Calculated properties

Calculations on SnSi2 (P3m1) with DFT-PBEsol yield an a of 4.106 angstrom, a length of lattice vector c of 10.08 angstrom, a crystal density of 3.947 g/cc and a mean nearest-neighbor separation of 2.467 angstrom.